Computed values

Ca3In2O5Se (P4/mmm, #123) | r²SCAN | lowest optical phonon at the zone centre (negative if imaginary) -172.0 cm⁻¹
intermetallic TaTc (Pm-3m, #221) | r²SCAN | unscreened plasma energy of free electrons 5.40 eV | lowest plasmon 15.76 eV | sunlight absorbed by an opaque piece 43 % | daylight through a 10 nm film 8 % | mean interband ε2 from 800 to 2500 nm 8.3
intermetallic BaPt3Ag2 (P6/mmm, #191) | HSEsol | lowest optical phonon at the zone centre (negative if imaginary) 25.29 cm⁻¹
Sr4Ti3O10 (strontium titanium oxide) (I4/mmm, #139), P = 6 GPa | r²SCAN | calculated smallest direct gap 2.670 eV
cubic perovskite AlNdO3 (Pm-3m, #221), conduction electrons | HSE | Seebeck coefficient at 900 K (doping 1e+18 per cm³) -581 μV/K | Seebeck coefficient at 900 K (doping 1e+19 per cm³) -384 μV/K | Seebeck coefficient at 900 K (doping 1e+20 per cm³) -196 μV/K | Seebeck coefficient at 900 K (doping 1e+21 per cm³) -62 μV/K
Ni4Cu5 (I4/mmm), (110) surface, 10.5 Å film | PBEsol+DMFT | largest lasting moment of a d shell in the paramagnet 0.687 μB | largest instantaneous moment of a d shell 1.018 μB | mass enhancement of the quasiparticles 4.289
MnO7P2 (P2_1, #4) | r²SCAN+U | vibrational free energy (50 K) 99 meV/atom | vibrational free energy (100 K) 99 meV/atom | vibrational free energy (200 K) 93 meV/atom | vibrational free energy (298 K) 82 meV/atom | vibrational free energy (600 K) 18 meV/atom | vibrational free energy (1000 K) -117 meV/atom
intermetallic FeAu2 (I4/mmm, #139) | r²SCAN | mean Bader basin volume (Fe) 10.9 Å³ | mean Bader basin volume (Au) 18.5 Å³